{"compound": "CoNiAl2", "space_group": "P4/mmm", "method": "PET-OMat-S (machine-learned potential)", "excess enthalpy over a mechanical mixture of Pm-3m NiAl and Pm-3m CoAl [meV atom⁻¹]": 16.55}